Computed values

DFT (r2SCAN) run on Fe₂CoInN (P4/mmm, tetragonal) finished: average partial charge on iron by Bader partitioning = 0.51 e, average partial charge on cobalt by Bader partitioning = 0.26 e, average partial charge on indium by Bader partitioning = 0.19 e, average partial charge on nitrogen by Bader partitioning = -1.47 e